DFT results

## CuGePS (space group #160)
r2SCAN+rVV10 results
cell volume V (hexagonal axes): 222.1 Å³
number of formula units Z: 3

## Sc2IrNi3 (space group R-3m)
r2SCAN results
cell volume V (hexagonal axes, 18 atoms): 255.0 Å³

## O7STe2 (space group #31)
r2SCAN+rVV10 results
cell volume V (20 atoms): 285.0 Å³

## BaNi2Ge2 (space group I4/mmm)
r2SCAN+rVV10 results
cell volume V: 199.3 Å³
number of formula units Z: 2
volume per atom: 19.93 Å³

## BiPTl2 (space group #122)
PET-OMAD-S (machine-learned potential) results
cell volume V: 527.2 Å³
number of formula units Z: 4
volume per atom: 32.95 Å³

## C12H12N2 (space group #2)
r2SCAN+rVV10 results
cell volume V (52 atoms): 470.1 Å³
volume per atom: 9.040 Å³

## Mg3STe2 (space group #8)
PET-OMAD-S+D3(BJ) (machine-learned potential) results
cell volume V (Z = 4): 652.3 Å³

## Cl2LiO4Sb3 (space group #38)
r2SCAN+rVV10 results
cell volume V: 323.8 Å³
number of atoms in the cell: 20

## HfTiMoPd (space group F-43m)
r2SCAN+rVV10 results
cell volume V: 263.6 Å³
number of atoms in the cell: 16

## FeO6SbSr2 (space group #87)
r2SCAN+U results
cell volume V (20 atoms): 249.4 Å³

## UOs2 (space group P63/mmc)
PBEsol results
cell volume V: 204.5 Å³
number of formula units Z: 4

## CFe3Zn3 (space group #57)
PBEsol results
cell volume V (Z = 4): 303.0 Å³
volume per atom: 10.82 Å³

## Ga3In2N8Sb3 (space group #6)
r2SCAN results
cell volume V: 240.4 Å³
number of formula units Z: 1

## Al9Mo2Ti (space group #69)
PBEsol results
cell volume V: 719.0 Å³
number of atoms in the cell: 48
volume per atom: 14.98 Å³

## AuRb (space group #187)
PET-OMat-S+D3(BJ) (machine-learned potential) results
cell volume V: 81.46 Å³
number of formula units Z: 1

## Hg2CdBe3Te6 (space group C2)
r2SCAN+rVV10 results
cell volume V: 1330 Å³
number of atoms in the cell: 48